First-principles data

CuAuNiSn2 (space group P3m1) was studied in PBEsol, where its cell volume (5 atoms) equals 86.48 Å³.